DFT results

Ba2UN3 in C2/c was studied in r2SCAN (remark: the magnetic order is undecided), where its highest magnetic moment on any atom equals 0.94 μB, its volume magnetization μ0M equals 0.00 T, its abs((N_↑ − N_↓)/(N_↑ + N_↓)) at EF equals 0.00 % and its energy change from FM to the most stable non-FM ordering equals 0.0 meV per magnetic atom.
Within r2SCAN, LaMoO3 in Pnma is found to have a highest magnetic moment on any atom of 1.46 μB, a volume magnetization μ0M of 0.00 T and an energy change from FM to the most stable non-FM ordering of -213 meV per magnetic atom.
PuHo6O12 in R-3 was studied in r2SCAN (remark: 4f moments left out; the magnetic order is undecided), where its highest magnetic moment on any atom equals 2.05 μB, its volume magnetization μ0M equals 0.09 T and its energy change from FM to the most stable non-FM ordering equals 0.0 meV per magnetic atom.
Within r2SCAN+U, Mn3Si2O25P6 in P-31c is found to have a highest magnetic moment on any atom of 2.61 μB, a volume magnetization μ0M of 0.00 T and an energy change from FM to the most stable non-FM ordering of -7 meV per magnetic atom.